Calculated properties

formula & symmetry & method & cell volume V (16 atoms) [Å³] \\
\hline
CsTlIn2Te4 & I422 & HSEsol & 559.5 \\